First-principles data

## Sr2CoCuP2 (space group P-6m2)
HSE12s results
remark: doubtful: the run may have ended in a false, metastable or unconverged electronic or spin state; other calculations of this phase find no net moment
magnetic moment: 1.97 μB per formula unit

## Li2Mg3Al2Te2Se5 (space group P-3m1)
r²SCAN+rVV10 results
magnetic moment: 0.00 μB per formula unit